Calculated properties

Crystal	Space group	System	Theory	Remark	Result
baddeleyite-type HfO<sub>2</sub>	-	Sr-W pair (Sr<sub>Hf</sub>–W<sub>Hf</sub>)	HSE06 hybrid DFT	some electrons of W_Hf(-3) may be the host's own	binding energy (positive if they attract) (Fermi level at the conduction band's bottom) -0.75 eV
diamond cubic Si	Fd-3m	N on Si's site next to Sn on Si's site	HSE06 hybrid DFT	-	binding energy (positive if they attract) (Fermi level at the valence band's top) 0.64 eV; binding energy (positive if they attract) (Fermi level at mid-gap) 0.54 eV; binding energy (positive if they attract) (Fermi level at the conduction band's bottom) 0.37 eV; binding energy (positive if they attract) (between neutral defects) 0.41 eV
zinc-blende GaAs	-	As-Te pair (As<sub>Ga</sub>–Te<sub>As</sub>)	r2SCAN meta-GGA	-	binding energy (positive if they attract) (As_Ga(0) + Te_As(+1) → As_Ga–Te_As(+1)) 0.38 eV
wurtzite GaN	-	As-C pair (As<sub>N</sub>–C<sub>Ga</sub>)	HSE06 hybrid DFT	As_N–C_Ga can rearrange into a lower defect	binding energy (positive if they attract) (As_N(+1) + C_Ga(+2) → As_N–C_Ga(+3)) 1.79 eV
h-BN	-	Al-Al pair (Al<sub>B</sub>–Al<sub>B</sub>)	HSE06 hybrid DFT	-	binding energy (positive if they attract) (Fermi level at the valence band's top) 0.73 eV
cubic Sc<sub>2</sub>O<sub>3</sub>	-	Si-Si pair (Si<sub>Sc</sub>–Si<sub>Sc</sub>)	HSE06 hybrid DFT	some electrons of Si_Sc–Si_Sc(-4) may be the host's own	binding energy (positive if they attract) (Si_Sc(-1) + Si_Sc(-1) + 2 e⁻ → Si_Sc–Si_Sc(-4)) 1.19 eV
β-Ga2O3	C2/m	Li on Ga's site next to Zn on Ga's site	HSE06 hybrid DFT	-	binding energy (positive if they attract) (Li_Ga(+1) + Zn_Ga(-1) → Li_Ga–Zn_Ga(0)) 0.94 eV; binding energy (positive if they attract) (Li_Ga(0) + Zn_Ga(-1) → Li_Ga–Zn_Ga(-1)) 0.37 eV; binding energy (positive if they attract) (Li_Ga(-1) + Zn_Ga(-1) → Li_Ga–Zn_Ga(-2)) -0.13 eV; binding energy (positive if they attract) (Li_Ga(-2) + Zn_Ga(-1) → Li_Ga–Zn_Ga(-3)) -0.81 eV
4H-SiC	P6<sub>3</sub>mc, No. 186	Ti-F pair (Ti<sub>Si</sub>–F<sub>i</sub>)	HSE06 hybrid DFT	-	binding energy (positive if they attract) (Ti_Si(0) + F_i(+1) → Ti_Si–F_i(+1)) 1.29 eV; binding energy (positive if they attract) (Ti_Si(0) + F_i(-1) → Ti_Si–F_i(-1)) 0.66 eV
diamond-cubic Ge	Fd-3m, No. 227	Si-H pair (Si<sub>Ge</sub>–H<sub>i</sub>)	r2SCAN meta-GGA	-	binding energy (positive if they attract) (Si_Ge(0) + H_i(+1) → Si_Ge–H_i(+1)) 0.03 eV; binding energy (positive if they attract) (Si_Ge(0) + H_i(-1) → Si_Ge–H_i(-1)) 0.36 eV
tetragonal rutile SnO<sub>2</sub>	-	N-H pair (N<sub>O</sub>–H<sub>i</sub>)	HSE06 hybrid DFT	-	binding energy (positive if they attract) (N_O(+1) + H_i(+1) → N_O–H_i(+2)) 0.26 eV; binding energy (positive if they attract) (N_O(0) + H_i(+1) → N_O–H_i(+1)) 0.08 eV; binding energy (positive if they attract) (N_O(-1) + H_i(+1) → N_O–H_i(0)) 1.94 eV
ZnGaInO<sub>4</sub>	P2/m, No. 10	Ga-N pair (Ga<sub>Zn</sub>–N<sub>O</sub>), an ordered alloy	HSE06 hybrid DFT	-	binding energy (positive if they attract) (Fermi level at mid-gap) 0.24 eV; binding energy (positive if they attract) (Fermi level at the conduction band's bottom) 0.87 eV; binding energy (positive if they attract) (between neutral defects) 1.73 eV
zinc-blende InP	-	S-vacancy pair (S<sub>P</sub>–v<sub>P</sub>)	HSE06 hybrid DFT	the host may rearrange around S_P–v_P(0)	binding energy (positive if they attract) (Fermi level at the conduction band's bottom) 0.41 eV; binding energy (positive if they attract) (between neutral defects) 0.81 eV
bixbyite In<sub>2</sub>O<sub>3</sub>	Ia-3, No. 206	H-H pair (H<sub>i</sub>–H<sub>i</sub>)	r2SCAN meta-GGA	-	binding energy (positive if they attract) (H_i(+1) + H_i(+1) → H_i–H_i(+2)) -0.29 eV
monoclinic ZrO<sub>2</sub>	P2<sub>1</sub>/c, No. 14	N-H pair (N<sub>O</sub>–H<sub>i</sub>)	r2SCAN meta-GGA	-	binding energy (positive if they attract) (N_O(+1) + H_i(+1) → N_O–H_i(+2)) 0.75 eV; binding energy (positive if they attract) (N_O(-1) + H_i(+1) → N_O–H_i(0)) 0.81 eV; binding energy (positive if they attract) (N_O(-1) + H_i(-1) → N_O–H_i(-2)) -0.16 eV
HfSiO<sub>4</sub>	I4<sub>1</sub>/amd, No. 141	B-La pair (B<sub>Si</sub>–La<sub>Hf</sub>)	HSE06 hybrid DFT	the host may rearrange around B_Si–La_Hf(+1)	binding energy (positive if they attract) (Fermi level at the valence band's top) 0.95 eV
quartz (SiO<sub>2</sub>)	P3<sub>2</sub>21, No. 154	Ga-Na pair (Ga<sub>Si</sub>–Na<sub>i</sub>)	r2SCAN meta-GGA	-	binding energy (positive if they attract) (Ga_Si(0) + Na_i(+1) → Ga_Si–Na_i(+1)) 0.36 eV; binding energy (positive if they attract) (Ga_Si(-1) + Na_i(+1) → Ga_Si–Na_i(0)) 1.23 eV
β-Si3N4	P63/m	P on Si's site next to Ti on Si's site	HSE06 hybrid DFT	some electrons of P_Si–Ti_Si(-5) may be the host's own; P_Si–Ti_Si(-5) may not be converged; some electrons of P_Si(-3) may be the host's own	binding energy (positive if they attract) (P_Si(-3) + Ti_Si(-2) → P_Si–Ti_Si(-5)) -1.14 eV
α-Al<sub>2</sub>O<sub>3</sub>	-	Mg-vacancy pair (Mg<sub>Al</sub>–v<sub>Al</sub>)	PBE0	Mg_Al–v_Al(0) can rearrange into a lower defect; Mg_Al–v_Al can rearrange into a lower defect; the host may rearrange around v_Al(+1); v_Al can rearrange into a lower defect	binding energy (positive if they attract) (Mg_Al(-1) + v_Al(+1) → Mg_Al–v_Al(0)) 0.65 eV
zinc-blende GaSb	F-43m	Ga on Sb's site next to Zn on Ga's site	HSE06 hybrid DFT	-	binding energy (positive if they attract) (Fermi level at mid-gap) -0.07 eV; binding energy (positive if they attract) (Fermi level at the conduction band's bottom) -0.81 eV
ZrHfO<sub>4</sub>	Pc, No. 7	Al-Al pair (Al<sub>Hf</sub>–Al<sub>Hf</sub>), an ordered alloy	HSE06 hybrid DFT	the host may rearrange around Al_Hf–Al_Hf(0); the host may rearrange around Al_Hf(+1)	binding energy (positive if they attract) (Fermi level at the host's own trapped hole's level) 1.12 eV
Si2N2O	Cmc21	O on N's site next to O on N's site	HSE06 hybrid DFT	the host may rearrange around O_N–O_N(0)	binding energy (positive if they attract) (O_N(-1) + O_N(+1) → O_N–O_N(0)) 1.97 eV
cubic Y<sub>2</sub>O<sub>3</sub>	-	Ge-H pair (Ge<sub>Y</sub>–H<sub>i</sub>)	PBE0	-	binding energy (positive if they attract) (Ge_Y(+1) + H_i(+1) → Ge_Y–H_i(+2)) 0.31 eV; binding energy (positive if they attract) (Ge_Y(+1) + H_i(-1) → Ge_Y–H_i(0)) 0.83 eV; binding energy (positive if they attract) (Ge_Y(-1) + H_i(-1) → Ge_Y–H_i(-2)) -0.13 eV
wurtzite AlN	-	C-Li pair (C<sub>N</sub>–Li<sub>Al</sub>)	r2SCAN meta-GGA	C_N–Li_Al(+2) has rearranged away from the named sites; C_N–Li_Al can rearrange into a lower defect	binding energy (positive if they attract) (C_N(+1) + Li_Al(+1) → C_N–Li_Al(+2)) 3.25 eV
rutile GeO<sub>2</sub>	-	Al-Al pair (Al<sub>Ge</sub>–Al<sub>Ge</sub>)	HSE06 hybrid DFT	-	binding energy (positive if they attract) (Fermi level at the valence band's top) 0.26 eV; binding energy (positive if they attract) (Fermi level at mid-gap) -0.37 eV; binding energy (positive if they attract) (Fermi level at the conduction band's bottom) -0.37 eV; binding energy (positive if they attract) (between neutral defects) 0.26 eV
B4 ZnO	-	Cl-Mg pair (Cl<sub>O</sub>–Mg<sub>Zn</sub>)	HSE06 hybrid DFT	-	binding energy (positive if they attract) (Cl_O(+1) + Mg_Zn(0) → Cl_O–Mg_Zn(+1)) -0.12 eV
zinc-blende ZnTe	-	Al-Cl pair (Al<sub>Zn</sub>–Cl<sub>Te</sub>)	HSE06 hybrid DFT	Al_Zn–Cl_Te can rearrange into a lower defect	binding energy (positive if they attract) (Fermi level at the valence band's top) -0.23 eV; binding energy (positive if they attract) (Fermi level at mid-gap) -0.23 eV